When BaAg₂SiS₄ (No. 23) is calculated with DFT-r2SCAN, the vibrational Helmholtz free energy at 50 K is 35 meV atom⁻¹, the vibrational Helmholtz free energy at 100 K is 29 meV atom⁻¹, the vibrational Helmholtz free energy at 200 K is 7 meV atom⁻¹, the vibrational Helmholtz free energy at 298 K is -26 meV atom⁻¹, the vibrational Helmholtz free energy at 600 K is -168 meV atom⁻¹ and the vibrational Helmholtz free energy at 1000 K is -414 meV atom⁻¹.

When stannite Cu2ZnSiS4 (I-42m) is calculated with DFT-r2SCAN, the vibrational Helmholtz free energy at 50 K is 44 meV atom⁻¹, the vibrational Helmholtz free energy at 100 K is 41 meV atom⁻¹, the vibrational Helmholtz free energy at 200 K is 26 meV atom⁻¹, the vibrational Helmholtz free energy at 298 K is 2 meV atom⁻¹, the vibrational Helmholtz free energy at 600 K is -114 meV atom⁻¹ and the vibrational Helmholtz free energy at 1000 K is -324 meV atom⁻¹.

When Na₅GdMo₄O₁₆ (No. 88) is calculated with DFT-r2SCAN, the vibrational Helmholtz free energy at 50 K is 65 meV atom⁻¹, the vibrational Helmholtz free energy at 100 K is 63 meV atom⁻¹, the vibrational Helmholtz free energy at 200 K is 51 meV atom⁻¹, the vibrational Helmholtz free energy at 298 K is 32 meV atom⁻¹, the vibrational Helmholtz free energy at 600 K is -64 meV atom⁻¹ and the vibrational Helmholtz free energy at 1000 K is -247 meV atom⁻¹.

When MgZn₂N₂ (No. 164) is calculated with DFT-r2SCAN, the vibrational Helmholtz free energy at 50 K is 55 meV atom⁻¹, the vibrational Helmholtz free energy at 100 K is 53 meV atom⁻¹, the vibrational Helmholtz free energy at 200 K is 42 meV atom⁻¹, the vibrational Helmholtz free energy at 298 K is 22 meV atom⁻¹, the vibrational Helmholtz free energy at 600 K is -76 meV atom⁻¹ and the vibrational Helmholtz free energy at 1000 K is -264 meV atom⁻¹.

We ran r2SCAN+rVV10 on AuInTe2 (I-42m) and found that its vibrational Helmholtz free energy at 50 K is 16 meV atom⁻¹, its vibrational Helmholtz free energy at 100 K is 7 meV atom⁻¹, its vibrational Helmholtz free energy at 200 K is -27 meV atom⁻¹, its vibrational Helmholtz free energy at 298 K is -72 meV atom⁻¹, its vibrational Helmholtz free energy at 600 K is -256 meV atom⁻¹ and its vibrational Helmholtz free energy at 1000 K is -559 meV atom⁻¹.

We ran DFT-r2SCAN on Sr3Gd4O9 (R3) and found that its vibrational Helmholtz free energy at 50 K is 47 meV atom⁻¹, its vibrational Helmholtz free energy at 100 K is 44 meV atom⁻¹, its vibrational Helmholtz free energy at 200 K is 30 meV atom⁻¹, its vibrational Helmholtz free energy at 298 K is 6 meV atom⁻¹, its vibrational Helmholtz free energy at 600 K is -106 meV atom⁻¹ and its vibrational Helmholtz free energy at 1000 K is -312 meV atom⁻¹.

When MgHfN2 (R-3m) is calculated with DFT-r2SCAN, the vibrational Helmholtz free energy at 50 K is 68 meV atom⁻¹, the vibrational Helmholtz free energy at 100 K is 66 meV atom⁻¹, the vibrational Helmholtz free energy at 200 K is 58 meV atom⁻¹, the vibrational Helmholtz free energy at 298 K is 43 meV atom⁻¹, the vibrational Helmholtz free energy at 600 K is -39 meV atom⁻¹ and the vibrational Helmholtz free energy at 1000 K is -203 meV atom⁻¹.

We ran DFT-r2SCAN on BaPd(SeO3)2 (C2/c) and found that its vibrational Helmholtz free energy at 50 K is 61 meV atom⁻¹, its vibrational Helmholtz free energy at 100 K is 58 meV atom⁻¹, its vibrational Helmholtz free energy at 200 K is 43 meV atom⁻¹, its vibrational Helmholtz free energy at 298 K is 20 meV atom⁻¹, its vibrational Helmholtz free energy at 600 K is -86 meV atom⁻¹ and its vibrational Helmholtz free energy at 1000 K is -281 meV atom⁻¹.

When RbNH₂SO₃ (No. 61) is calculated with DFT-r2SCAN, the vibrational Helmholtz free energy at 50 K is 145 meV atom⁻¹, the vibrational Helmholtz free energy at 100 K is 142 meV atom⁻¹, the vibrational Helmholtz free energy at 200 K is 131 meV atom⁻¹, the vibrational Helmholtz free energy at 298 K is 113 meV atom⁻¹, the vibrational Helmholtz free energy at 600 K is 33 meV atom⁻¹ and the vibrational Helmholtz free energy at 1000 K is -118 meV atom⁻¹.

When Mg2SnGeN4 (Pmn21) is calculated with DFT-r2SCAN, the vibrational Helmholtz free energy at 50 K is 78 meV atom⁻¹, the vibrational Helmholtz free energy at 100 K is 77 meV atom⁻¹, the vibrational Helmholtz free energy at 200 K is 71 meV atom⁻¹, the vibrational Helmholtz free energy at 298 K is 58 meV atom⁻¹, the vibrational Helmholtz free energy at 600 K is -15 meV atom⁻¹ and the vibrational Helmholtz free energy at 1000 K is -165 meV atom⁻¹.

When potarite (PdHg) is calculated with DFT-r2SCAN, the vibrational Helmholtz free energy at 50 K is 17 meV atom⁻¹, the vibrational Helmholtz free energy at 100 K is 9 meV atom⁻¹, the vibrational Helmholtz free energy at 200 K is -21 meV atom⁻¹, the vibrational Helmholtz free energy at 298 K is -64 meV atom⁻¹, the vibrational Helmholtz free energy at 600 K is -238 meV atom⁻¹ and the vibrational Helmholtz free energy at 1000 K is -529 meV atom⁻¹.

When μ-Nb₇Ni₆ is calculated with DFT-r2SCAN, the vibrational Helmholtz free energy at 50 K is 34 meV atom⁻¹, the vibrational Helmholtz free energy at 100 K is 31 meV atom⁻¹, the vibrational Helmholtz free energy at 200 K is 15 meV atom⁻¹, the vibrational Helmholtz free energy at 298 K is -12 meV atom⁻¹, the vibrational Helmholtz free energy at 600 K is -136 meV atom⁻¹ and the vibrational Helmholtz free energy at 1000 K is -360 meV atom⁻¹.

When VCo2Ni (R-3m) is calculated with DFT-r2SCAN, the vibrational Helmholtz free energy at 50 K is 41 meV atom⁻¹, the vibrational Helmholtz free energy at 100 K is 40 meV atom⁻¹, the vibrational Helmholtz free energy at 200 K is 28 meV atom⁻¹, the vibrational Helmholtz free energy at 298 K is 6 meV atom⁻¹, the vibrational Helmholtz free energy at 600 K is -102 meV atom⁻¹ and the vibrational Helmholtz free energy at 1000 K is -304 meV atom⁻¹.

When SrCo2O4 (P21/m) is calculated with r2SCAN+U, the vibrational Helmholtz free energy at 50 K is 75 meV atom⁻¹, the vibrational Helmholtz free energy at 100 K is 74 meV atom⁻¹, the vibrational Helmholtz free energy at 200 K is 68 meV atom⁻¹, the vibrational Helmholtz free energy at 298 K is 56 meV atom⁻¹, the vibrational Helmholtz free energy at 600 K is -17 meV atom⁻¹ and the vibrational Helmholtz free energy at 1000 K is -168 meV atom⁻¹.

We ran r2SCAN+rVV10 on Nb₃SeBr₇ (No. 156) and found that its vibrational Helmholtz free energy at 50 K is 29 meV atom⁻¹, its vibrational Helmholtz free energy at 100 K is 24 meV atom⁻¹, its vibrational Helmholtz free energy at 200 K is 4 meV atom⁻¹, its vibrational Helmholtz free energy at 298 K is -28 meV atom⁻¹, its vibrational Helmholtz free energy at 600 K is -168 meV atom⁻¹ and its vibrational Helmholtz free energy at 1000 K is -413 meV atom⁻¹.

We ran DFT-r2SCAN on ScSbO₄ (No. 65) and found that its vibrational Helmholtz free energy at 50 K is 73 meV atom⁻¹, its vibrational Helmholtz free energy at 100 K is 72 meV atom⁻¹, its vibrational Helmholtz free energy at 200 K is 66 meV atom⁻¹, its vibrational Helmholtz free energy at 298 K is 53 meV atom⁻¹, its vibrational Helmholtz free energy at 600 K is -23 meV atom⁻¹ and its vibrational Helmholtz free energy at 1000 K is -178 meV atom⁻¹.

We ran DFT-r2SCAN on Ni₂₁InB₂₀ (No. 221) and found that its vibrational Helmholtz free energy at 50 K is 71 meV atom⁻¹, its vibrational Helmholtz free energy at 100 K is 69 meV atom⁻¹, its vibrational Helmholtz free energy at 200 K is 60 meV atom⁻¹, its vibrational Helmholtz free energy at 298 K is 44 meV atom⁻¹, its vibrational Helmholtz free energy at 600 K is -41 meV atom⁻¹ and its vibrational Helmholtz free energy at 1000 K is -208 meV atom⁻¹.

We ran DFT-r2SCAN on CrH₂ (No. 139) and found that its vibrational Helmholtz free energy at 50 K is 141 meV atom⁻¹, its vibrational Helmholtz free energy at 100 K is 140 meV atom⁻¹, its vibrational Helmholtz free energy at 200 K is 135 meV atom⁻¹, its vibrational Helmholtz free energy at 298 K is 126 meV atom⁻¹, its vibrational Helmholtz free energy at 600 K is 77 meV atom⁻¹ and its vibrational Helmholtz free energy at 1000 K is -31 meV atom⁻¹.

We ran DFT-r2SCAN on Ba2YAlO5 (P21/c) and found that its vibrational Helmholtz free energy at 50 K is 56 meV atom⁻¹, its vibrational Helmholtz free energy at 100 K is 54 meV atom⁻¹, its vibrational Helmholtz free energy at 200 K is 40 meV atom⁻¹, its vibrational Helmholtz free energy at 298 K is 19 meV atom⁻¹, its vibrational Helmholtz free energy at 600 K is -86 meV atom⁻¹ and its vibrational Helmholtz free energy at 1000 K is -280 meV atom⁻¹.

When CaYAsSe (No. 160) is calculated with r2SCAN+rVV10, the vibrational Helmholtz free energy at 50 K is 28 meV atom⁻¹, the vibrational Helmholtz free energy at 100 K is 25 meV atom⁻¹, the vibrational Helmholtz free energy at 200 K is 5 meV atom⁻¹, the vibrational Helmholtz free energy at 298 K is -25 meV atom⁻¹, the vibrational Helmholtz free energy at 600 K is -162 meV atom⁻¹ and the vibrational Helmholtz free energy at 1000 K is -403 meV atom⁻¹.

When Sc2S3 (Fddd) is calculated with DFT-r2SCAN, the vibrational Helmholtz free energy at 50 K is 43 meV atom⁻¹, the vibrational Helmholtz free energy at 100 K is 41 meV atom⁻¹, the vibrational Helmholtz free energy at 200 K is 28 meV atom⁻¹, the vibrational Helmholtz free energy at 298 K is 6 meV atom⁻¹, the vibrational Helmholtz free energy at 600 K is -102 meV atom⁻¹ and the vibrational Helmholtz free energy at 1000 K is -304 meV atom⁻¹.

We ran DFT-r2SCAN on InZr₃F₁₅ (No. 167) and found that its vibrational Helmholtz free energy at 50 K is 55 meV atom⁻¹, its vibrational Helmholtz free energy at 100 K is 53 meV atom⁻¹, its vibrational Helmholtz free energy at 200 K is 43 meV atom⁻¹, its vibrational Helmholtz free energy at 298 K is 24 meV atom⁻¹, its vibrational Helmholtz free energy at 600 K is -72 meV atom⁻¹ and its vibrational Helmholtz free energy at 1000 K is -257 meV atom⁻¹.

We ran r2SCAN+rVV10 on Nd₂TeS₂ (No. 164) and found that its vibrational Helmholtz free energy at 50 K is 28 meV atom⁻¹, its vibrational Helmholtz free energy at 100 K is 23 meV atom⁻¹, its vibrational Helmholtz free energy at 200 K is 1 meV atom⁻¹, its vibrational Helmholtz free energy at 298 K is -33 meV atom⁻¹, its vibrational Helmholtz free energy at 600 K is -178 meV atom⁻¹ and its vibrational Helmholtz free energy at 1000 K is -429 meV atom⁻¹.

When half-Heusler ScRhTe is calculated with DFT-r2SCAN, the vibrational Helmholtz free energy at 50 K is 30 meV atom⁻¹, the vibrational Helmholtz free energy at 100 K is 27 meV atom⁻¹, the vibrational Helmholtz free energy at 200 K is 9 meV atom⁻¹, the vibrational Helmholtz free energy at 298 K is -20 meV atom⁻¹, the vibrational Helmholtz free energy at 600 K is -153 meV atom⁻¹ and the vibrational Helmholtz free energy at 1000 K is -388 meV atom⁻¹.